compound; space group; theory; result
TaW3; Cmcm; DFT (r2SCAN); "unscreened plasma energy of free electrons 6.46 eV; least unscreened plasma energy over polarisations 5.86 eV; plasmonic quality −ε1/ε2 at 633 nm 0.21; sunlight absorbed by an opaque piece 37 %; daylight through a 10 nm film 22 %; width of hyperbolic range 0.00 eV"
B4Ir3La2Ru2; Fmmm; DFT (r2SCAN); "unscreened plasma energy of free electrons 3.09 eV; least unscreened plasma energy over polarisations 2.67 eV; lowest plasmon 14.53 eV; sunlight absorbed by an opaque piece 49 %; daylight through a 10 nm film 24 %; width of hyperbolic range 0.00 eV"